Simulation summary

KBaSeBr in P4/mmm / PET-OMAD-S (machine-learned potential) / mean atomic volume 35.0 Å3/atom
Rb2La2CeS6 in C2/m / r2SCAN+rVV10 / mean atomic volume 32.2 Å3/atom
defect spinel Zn2Ti3O8 / DFT-HSE06 / mean atomic volume 11.3 Å3/atom
GeO in P63mc / DFT (LDA) / mean atomic volume 14.6 Å3/atom